We ran DFT-HSE06 on Li3Cr4O8 (R-3m) and found that its max. abs. magnetic moment per Cr atom (within atomic spheres) is 2.44 Bohr magnetons.